DFT results

[r²SCAN+D4] Te2O3F2 (P-1): total magnetic moment per atom = 0.00 Bohr magnetons per atom